La3GaO6 in Cmc21, #36, (110) facet; r2SCAN; molecular H2 adsorption energy (DFT, r2SCAN) -0.12 eV